DFT results

Formula & Space group & System & Method & Result \\
\hline
rhombohedral RbTmO$_2$ (0001)/cubic GaAs (100) & - & - & r2SCAN+rVV10 & interface separation energy 0.318 J/m²; shortest nearest-neighbor distance across the interface 3.70 Å; interface dipole barrier -2.41 eV \\
Ga$_4$S$_7$Sn & Pc, monoclinic & (001) biaxial strain, ε = +2% & GGA-PBEsol & CBM effective mass 0.34 mₑ \\
CdO$_3$Pb & Pnma, orthorhombic & free carriers (electrons) & HSE06 + spin-orbit coupling & absolute Seebeck coefficient S(T = 300 K) at doping level N = 1e+18 cm⁻³ -251 μV K⁻¹; absolute Seebeck coefficient S(T = 300 K) at doping level N = 1e+19 cm⁻³ -93 μV K⁻¹; absolute Seebeck coefficient S(T = 300 K) at doping level N = 1e+20 cm⁻³ -25 μV K⁻¹ \\
CuHfO$_5$V & P2$_1$/c, monoclinic & - & r²SCAN & cell volume per atom 10.7 Å3/atom \\
Co4Si5 & I4/mmm & - & SevenNet-0 (machine-learned potential) & bulk modulus 228 GPa \\
PdSeO3 & P21/m & F on O's site, site 4f at 0.3 0.54 0.29 & HSE & ε(+1/0) − E$_v$ 1.24 eV; E$_c$ − ε(+1/0) 1.60 eV; ε(0/−1) − E$_v$ 1.51 eV; E$_c$ − ε(0/−1) 1.34 eV \\
AgF$_7$Rh & Pnma, orthorhombic & - & HSE & calculated electronic band gap 1.95 eV \\
Ag$_2$HgI$_2$S & Cmc2$_1$, orthorhombic & - & an optimally tuned hybrid (PBE-based) & short-range HFX fraction α$_{SR}$ (tuned) 40.1 %; spread Ω of the Wannier function used in the optimal tuning 2.84 Å² \\
BaNaO$_9$P$_3$ & P2$_1$2$_1$2$_1$, orthorhombic & - & r²SCAN & shortest P–O bond length 1.48 Å; shortest Na–O bond length 2.32 Å; shortest Ba–O bond length 2.67 Å \\
Fe$_3$PbSi$_2$ & P-6m2, hexagonal & - & GGA-PBEsol & elastic stiffness constant C$_{13}$ 82.44 GPa; elastic stiffness constant C$_{33}$ 247.8 GPa; elastic stiffness constant C$_{44}$ 28.50 GPa; largest on-site spin moment 1.457 μ_B; Poisson's ratio (Hill) 0.356; isotropic aggregate V$_P$ 5.195 km s⁻¹ \\
SrAgIn2 & Cmcm & - & r²SCAN & ε$_2$^inter(3 eV) 12; ε$_2$^inter(5 eV) 3.2 \\
BaGa$_2$GeMn & P4/mmm, tetragonal & - & r²SCAN & real part of the relative permittivity at 633 nm 6.1; ε$_2$ at 633 nm 22 \\